Computed values

Within PBEsol, Al7 As5 P2 (R3m) is found to have a cell volume (hexagonal axes, Z = 3) of 929.6 Å³ and a volume per atom of 22.13 Å³.

Bi16AuZr15O56 (P1) was studied in r2SCAN, where its cell volume (Z = 1) equals 1309 Å³.